First-principles data

hexagonal Ga₆Mg₂La in #191 by r²SCAN => ρλ along the worst axis 34.3 ×10⁻¹⁶ Ω m²
tetragonal PtRhLaAs₂ in #129 by r²SCAN => ρλ along the worst axis 49.9 ×10⁻¹⁶ Ω m²
Ni13Pd2 in P-1 by r²SCAN => ρλ along the worst axis 13.1 ×10⁻¹⁶ Ω m², degree of spin polarization of the current 74 %
Hf4PSe5 in C2/m by r²SCAN => ρλ along the worst axis 110 ×10⁻¹⁶ Ω m²
tetragonal Cu₉PdNi₂ in #123 by r²SCAN => ρλ along the worst axis 9.02 ×10⁻¹⁶ Ω m²
orthorhombic Ga₂Au₂Ba₃ in #71 by r²SCAN => ρλ along the worst axis 34.6 ×10⁻¹⁶ Ω m²
rhombohedral Fe₈Zr₃Mg in #160 by r²SCAN => ρλ along the worst axis 28.8 ×10⁻¹⁶ Ω m², degree of spin polarization of the current 47 %
orthorhombic ScLa₂BaO₅ in #71 by r²SCAN => ρλ along the worst axis 104 ×10⁻¹⁶ Ω m², degree of spin polarization of the current 20 %
orthorhombic SnGaAu₂ in #59 by r²SCAN => ρλ along the worst axis 14.7 ×10⁻¹⁶ Ω m²
hexagonal SnCuY in #186 by r²SCAN => ρλ along the worst axis 145 ×10⁻¹⁶ Ω m²
La11Pd4Ge6 in C2/m by r²SCAN => ρλ along the worst axis 120 ×10⁻¹⁶ Ω m²
orthorhombic PtCuAgO₄ in #74 by r2SCAN+U => ρλ along the worst axis 89.5 ×10⁻¹⁶ Ω m², degree of spin polarization of the current 98 %